Calculations on SnGeSSe3 (P3m1) with PET-MAD-S 1.6+D3(BJ) (machine-learned potential) yield a cell volume (6 atoms) of 142.1 Å³.